Simulation summary

According to PBEsol+DMFT, trigonal HfV3C2N2 (P3m1) has a Sommerfeld coefficient γ of 22.344 mJ/(mol K²).
According to PBEsol+DMFT, monoclinic CoPt2Ni6 (C2/m) has a Sommerfeld coefficient γ of 126.72 mJ/(mol K²).
At the PET-OMAD-S (machine-learned potential) level, orthorhombic ordered In0.2Ga0.8N (Imm2) shows a softest optical mode frequency at q = 0 (negative if unstable) of 94.56 cm^-1, a coefficient of linear expansion at 300 K averaged over the three principal axes of 3.916 ppm/K, a mean Gruneisen parameter ⟨γ⟩ (300 K) of 0.785, a constant-pressure heat capacity (Cp) at 300 K of 36.80 J/(mol K) and an entropy (298.15 K) of 36.94 J/(mol K).
According to r2SCAN+rVV10, Y3Te2Se (C2/m) has an energy above the ground-state hull of 44 meV per atom, a cohesive energy of 5.17 eV atom⁻¹, a density of states at the Fermi level of 0.38 per eV per atom, a bare Sommerfeld coefficient of 5.34 mJ/(mol K²), a ρ of 6.12 g/cm³ and an energy of formation including the spin-orbit interaction of -1.708 eV atom⁻¹.
According to DFT-r2SCAN, cubic La2CoGa6 (Fm-3m) has an energy above the ground-state hull of 69 meV per atom, a cohesive energy of 3.85 eV atom⁻¹, a density of states at the Fermi level of 0.34 per eV per atom, a bare Sommerfeld coefficient of 7.20 mJ/(mol K²) and a ρ of 7.15 g/cm³.
At the DFT-r2SCAN level, cubic CaMgAgAu (F-43m) shows an energy above the ground-state hull of 68 meV per atom, a cohesive energy of 2.99 eV atom⁻¹, a density of states at the Fermi level of 0.42 per eV per atom, a bare Sommerfeld coefficient of 4.00 mJ/(mol K²), a ρ of 7.28 g/cm³ and an energy of formation including the spin-orbit interaction of -0.468 eV atom⁻¹.
At the harmonic phonons in HSE06 (as a correction to r2SCAN's) level, orthorhombic Sc2TiO5 (Cmc21) shows a vibrational contribution to the entropy at T = 298 K at the HSE06 level of 128.8 J/(mol K), a heat capacity at 298 K in the harmonic approximation (HSE06) of 147.2 J/(mol K), an upper edge divided by lower edge of the lowest-frequency gap in the HSE06 phonon spectrum (set to 1 without a gap) of 1, a highest Γ-point phonon frequency without LO-TO splitting (HSE06) of 757 cm^-1, a HSE06 imaginary soft-mode frequency (most negative value, 0 if none) of 0 cm^-1 and a HSE06 frequency of the softest zone-centre optic mode (negative when imaginary) of 116 cm^-1.
According to PBEsol+DMFT, a 2D sheet of hexagonal Co2AsTe2 (P63/mmc) (1 layer) has a Sommerfeld coefficient γ of 9.420 mJ/(mol K²).
At the DFT-r2SCAN level, CoPdP (P4/nmm) shows an entropy of lattice vibrations at 50 K of 7.5 J/(mol K), an entropy of lattice vibrations at 100 K of 25.2 J/(mol K), an entropy of lattice vibrations at 200 K of 58.2 J/(mol K), an entropy of lattice vibrations at 298 K of 83.1 J/(mol K), an entropy of lattice vibrations at 600 K of 132.0 J/(mol K) and an entropy of lattice vibrations at 1000 K of 169.5 J/(mol K).
According to DFT-r2SCAN, rhombohedral Sc8As3PTe4 (R-3m) has an energy above the ground-state hull of 38 meV per atom, a cohesive energy of 4.86 eV atom⁻¹, a density of states at the Fermi level of 0.47 per eV per atom, a bare Sommerfeld coefficient of 17.8 mJ/(mol K²), a ρ of 5.15 g/cm³ and an energy of formation including the spin-orbit interaction of -1.522 eV atom⁻¹.
According to harmonic phonons in HSE06 (with PBEsol+U's Born charges), alpha-CoV2O6 (C2/m) has a vibrational contribution to the entropy at T = 298 K at the HSE06 level of 174.6 J/(mol K), a heat capacity at 298 K in the harmonic approximation (HSE06) of 162.0 J/(mol K), an upper edge divided by lower edge of the lowest-frequency gap in the HSE06 phonon spectrum (set to 1 without a gap) of 1.06, a highest Γ-point phonon frequency without LO-TO splitting (HSE06) of 1030 cm^-1, a HSE06 imaginary soft-mode frequency (most negative value, 0 if none) of 0 cm^-1 and a HSE06 frequency of the softest zone-centre optic mode (negative when imaginary) of 82 cm^-1.
According to DFT-r2SCAN, perovskite LaLuO3 has an entropy of lattice vibrations at 50 K of 12.0 J/(mol K), an entropy of lattice vibrations at 100 K of 38.5 J/(mol K), an entropy of lattice vibrations at 200 K of 88.5 J/(mol K), an entropy of lattice vibrations at 298 K of 127.5 J/(mol K), an entropy of lattice vibrations at 600 K of 206.5 J/(mol K) and an entropy of lattice vibrations at 1000 K of 268.5 J/(mol K).
At the PBEsol+DMFT level, tetragonal Hf2Rh2In (P4/mbm) shows a Sommerfeld coefficient γ of 6.325 mJ/(mol K²).
According to PET-OMAD-S (machine-learned potential), rhombohedral RuAl (R-3m) has a coefficient of linear expansion at 300 K averaged over the three principal axes of 8.258 ppm/K, a mean Gruneisen parameter ⟨γ⟩ (300 K) of 1.810, a constant-pressure heat capacity (Cp) at 300 K of 44.98 J/(mol K) and an entropy (298.15 K) of 51.48 J/(mol K).
According to DFT-r2SCAN, orthorhombic ZrMo2O8 (Pmn21) has an entropy of lattice vibrations at 50 K of 30 J/(mol K), an entropy of lattice vibrations at 100 K of 80 J/(mol K), an entropy of lattice vibrations at 200 K of 175 J/(mol K), an entropy of lattice vibrations at 298 K of 250 J/(mol K), an entropy of lattice vibrations at 600 K of 409 J/(mol K) and an entropy of lattice vibrations at 1000 K of 541 J/(mol K). Measurements on ZrMo2O8 (cubic, Pa-3) find a standard entropy of 254.3 J/(mol K) (298.15 K, small chemical and phase impurities present).
At the DFT-r2SCAN level, Ti6PtAs2 (P-62m) shows an energy above the ground-state hull of 41 meV per atom, a cohesive energy of 5.25 eV atom⁻¹, a density of states at the Fermi level of 0.73 per eV per atom, a bare Sommerfeld coefficient of 15.48 mJ/(mol K²), a ρ of 7.16 g/cm³ and an energy of formation including the spin-orbit interaction of -0.858 eV atom⁻¹.
At the PET-OMat, harmonic, on a structure that the potential relaxed and DFT didn't level, monoclinic AgCo2O4 (P2/c) shows an upper edge divided by lower edge of the lowest-frequency gap in the phonon spectrum computed with a machine-learning force field (1 without a gap) of 1, a zero-point energy from a machine-learned potential of 71.0 meV per atom and a vibrational entropy at 298 K by a learned potential of 124.6 J/(mol K).
According to DFT-r2SCAN, monoclinic BaBiO3 (C2/m) has an energy above the ground-state hull of 45 meV per atom, a cohesive energy of 4.52 eV atom⁻¹, a density of states at the Fermi level of 0.14 per eV per atom, a bare Sommerfeld coefficient of 1.70 mJ/(mol K²), a ρ of 7.72 g/cm³ and an energy of formation including the spin-orbit interaction of -1.862 eV atom⁻¹. Experiment gives BaBiO3 (orthorhombic) a density of 7.88 g/cm³.
At the harmonic phonons (r2SCAN+U, with PBEsol+U's Born charges) level, fluorite-type CoF2 shows a r2SCAN+U harmonic constant-volume heat capacity at 298 K of 63.9 J/(mol K). When CoF2 (P42/mnm) is measured, the heat capacity is 68.78 J/(mol K) (298.15 K).
According to DFT-r2SCAN, Sr6Au2O (P21/c) has an energy above the ground-state hull of 50 meV per atom, a cohesive energy of 3.28 eV atom⁻¹, a density of states at the Fermi level of 0.64 per eV per atom, a bare Sommerfeld coefficient of 13.50 mJ/(mol K²), a ρ of 5.20 g/cm³ and an energy of formation including the spin-orbit interaction of -1.017 eV atom⁻¹.
According to PBEsol, harmonic, hexagonal TlScS2 (P63/mmc) has an ω_upper/ω_lower for the first phonon band gap (PBEsol, 1 if none) of 1, a zero-point vibrational energy calculated with PBEsol of 31.6 meV per atom and a vibrational contribution to the entropy at T = 298 K from DFT-PBEsol of 145.2 J/(mol K).
According to DFT-r2SCAN, phenakite-type Li2SeO4 has a heat capacity C_v at 50 K of 19.6 J/(mol K), a heat capacity C_v at 100 K of 46.9 J/(mol K), a heat capacity C_v at 200 K of 93.8 J/(mol K), a heat capacity C_v at 298 K of 122.5 J/(mol K), a heat capacity C_v at 600 K of 156.8 J/(mol K) and a heat capacity C_v at 1000 K of 167.3 J/(mol K).
According to PBEsol+DMFT, tetragonal LaRu2SiAs (I4mm) has a Sommerfeld coefficient γ of 4.980 mJ/(mol K²).
According to DFT-r2SCAN, monoclinic Ca8Ir2Au (Cm) has an energy above the ground-state hull of 56 meV per atom, a cohesive energy of 3.48 eV atom⁻¹, a density of states at the Fermi level of 0.43 per eV per atom, a bare Sommerfeld coefficient of 11.2 mJ/(mol K²), a ρ of 4.62 g/cm³ and an energy of formation including the spin-orbit interaction of -0.343 eV atom⁻¹.
According to self-consistent phonons (a learned potential corrected by r2SCAN, on DFT's structure as the potential relaxed it when warm), Y3MgN (Pm-3m) (temperature: 300) has a lattice vibrational entropy at T = 300 K (SCPH, ML force field corrected to r2SCAN) of 157.5 J/(mol K) and a SCPH anharmonicity σ at T = 300 K excluding zero-point fluctuations (interatomic potential corrected to the r2SCAN level) of 0.19.
According to a learned potential, harmonic, on a structure that the potential relaxed and DFT didn't, orthorhombic BaCdF4 (Cmc21) has an upper edge divided by lower edge of the lowest-frequency gap in the phonon spectrum computed with a machine-learning force field (1 without a gap) of 1, a zero-point energy from a machine-learned potential of 37.8 meV per atom and a vibrational entropy at 298 K by a learned potential of 191.4 J/(mol K).
According to DFT-r2SCAN, monoclinic Ca2YScSe4 (P2/m) has an energy above the ground-state hull of 40 meV per atom, a cohesive energy of 4.89 eV atom⁻¹, a density of states at the Fermi level of 0.44 per eV per atom, a bare Sommerfeld coefficient of 8.24 mJ/(mol K²) and a ρ of 4.61 g/cm³.
According to PBEsol+DMFT, BaSrFe4P2As2 (Amm2) has a Sommerfeld coefficient γ of 20.77 mJ/(mol K²).
At the DFT-r2SCAN level, trigonal BaIr2O6 (P-31m) shows a heat capacity C_v at 50 K of 40.5 J/(mol K), a heat capacity C_v at 100 K of 79.2 J/(mol K), a heat capacity C_v at 200 K of 137.7 J/(mol K), a heat capacity C_v at 298 K of 171.9 J/(mol K), a heat capacity C_v at 600 K of 208.8 J/(mol K) and a heat capacity C_v at 1000 K of 218.7 J/(mol K).
At the PBEsol+DMFT level, trigonal Hf4VSSe9 (P3m1) shows a Sommerfeld coefficient γ of 89.04 mJ/(mol K²).
According to DFT-r2SCAN, Y2MgCu3Ge4 (P-4m2) has an energy above the ground-state hull of 65 meV per atom, a cohesive energy of 4.22 eV atom⁻¹, a density of states at the Fermi level of 0.25 per eV per atom, a bare Sommerfeld coefficient of 6.0 mJ/(mol K²) and a ρ of 6.41 g/cm³.
At the PBEsol+DMFT level, tetragonal ordered Zr0.5Ti0.5N (I41/amd) shows a Sommerfeld coefficient γ of 2.364 mJ/(mol K²).